DFT-PBEsol run on ordered Hf1.5Ti1.5C2 (P3m1) finished: volume of the conventional unit cell (10 atoms) = 134.7 Å³
r²SCAN+rVV10 run on La4AsP2Se (P2/m) finished: unit cell volume = 225.3 Å³, number of formula units Z = 1
r²SCAN+U run on Li4Ni3Ti3Sb2O16 (P1) finished: unit cell volume (Z = 1) = 303.2 Å³
DFT-PBE run on MnFePdNi5 intermetallic (Amm2) finished: unit cell volume (16 atoms) = 190.4 Å³
DFT-PBEsol run on Cs2Ba2AsSb (P4mm) finished: conventional cell volume = 281.0 Å³, number of atoms in the cell = 6
DFT-r2SCAN run on Ti2Ni3Cu3 intermetallic (R32) finished: unit-cell volume (hexagonal axes) = 292.3 Å³, number of atoms in the cell = 24
DFT-r2SCAN run on barium strontium mercury oxide BaSrHg2O4 (Pnnm) finished: volume of the unit cell = 351.2 Å³, number of formula units Z = 2
PBEsol+D3(BJ) run on 2H-aluminium phosphide finished: unit cell volume (Z = 2) = 80.20 Å³
DFT-HSE06 run on MgZn2SeTeS (Cm) finished: cell volume = 598.9 Å³, number of atoms in the cell = 24, volume per atom = 24.95 Å³
r²SCAN+rVV10 run on grumiplucite (Bi2HgS4) finished: conventional cell volume (Z = 4) = 709.5 Å³
DFT-r2SCAN run on Ca3UO6 (R-3) finished: volume of the conventional unit cell (hexagonal axes, Z = 6) = 913.8 Å³, volume per atom = 15.23 Å³
DFT-PBEsol run on niobium tungsten nickel silicide Nb3WNi4Si4 (Pm) finished: cell volume = 156.3 Å³, number of formula units Z = 1, volume per atom = 13.02 Å³
BEEF-vdW run on TaRhAuZn intermetallic (I-4m2) finished: unit cell volume = 128.0 Å³, number of formula units Z = 2, volume per atom = 15.99 Å³
r²SCAN+rVV10 run on SrIn2Te2Se2 (F222) finished: unit cell volume (28 atoms) = 906.9 Å³
DFT-r2SCAN run on SrAu9Al3 intermetallic (C2/m) finished: unit cell volume (Z = 2) = 476.3 Å³
DFT-r2SCAN run on LaSi2TaO8 (I-4m2) finished: unit cell volume = 283.2 Å³, number of atoms in the cell = 24